Calculated properties

[r2SCAN with the gap of HSE06, with independent particles] LuTiTaO6 (Pnc2, no. 30): 193 nm k value of the film = 1.01, film refractive index at 193 nm = 2.74
[r2SCAN with the gap of HSE06, with independent particles] Sc2(SO4)3 (R-3c): 193 nm k value of the film = 0.00, film refractive index at 193 nm = 1.99
[r2SCAN with the gap of HSE06, with independent particles] YAg3OCl4 (P4/nmm, no. 129): 193 nm k value of the film = 0.85, film refractive index at 193 nm = 2.41
[r2SCAN with the gap of HSE06, with independent particles] Cs2GaAlSe4 (C2, no. 5): 193 nm k value of the film = 1.60, film refractive index at 193 nm = 2.56
[r2SCAN, with independent particles] BaRhBi (C2/m, no. 12): 193 nm k value of the film = 1.84, film refractive index at 193 nm = 1.52, thickness for OD 3 at 193 nm = 59 nm
[r2SCAN+rVV10, with independent particles] MAB phase Mo2AlB2: 193 nm k value of the film = 2.13, film refractive index at 193 nm = 2.50, thickness for OD 3 at 193 nm = 48 nm